First-principles data

compound; space group; theory; result
γ′-Fe4N; Pm-3m; OFR2; conventional cell volume (5 atoms) 53.25 Å³
Ag2GeS3; Cmc2_1; r²SCAN; "conventional cell volume 537.1 Å³; number of formula units Z 4"
PdAu4; C2/m; PBEsol; "conventional cell volume 164.5 Å³; number of formula units Z 2; volume per atom 16.45 Å³"
Ni31Si12; P321; RPBE; "conventional cell volume 485.9 Å³; number of formula units Z 1; volume per atom 11.30 Å³"
rock-salt RbCl; Fm-3m; PBEsol; "conventional cell volume (Z = 4) 280.2 Å³; volume per atom 35.02 Å³"
D03 YMg3; Fm-3m; r²SCAN; "conventional cell volume 391.0 Å³; number of formula units Z 4"
FrK2AgAu2Bi2; C2/m; PBEsol; conventional cell volume (16 atoms) 518.0 Å³
rock-salt ScSe; Fm-3m; PBEsol; "conventional cell volume 157.0 Å³; number of atoms in the cell 8"